{"compound": "TiS2", "space_group": "R-3m, rhombohedral", "method": "rVV10", "density of states within about 0.2 eV of the Fermi level [states/eV per atom]": 0.130}
{"compound": "anatase-type SnO2", "space_group": "I41/amd", "method": "DFT-LDA", "remark": "doubtful: it includes the strain energy of another functional's geometry", "energy relative to the Pbca structure [meV/atom]": 26.46}